- Nd₂WO₆ (space group P2₁2₁2₁): r²SCAN Miller's rule coefficient Δ 0.002 pm/V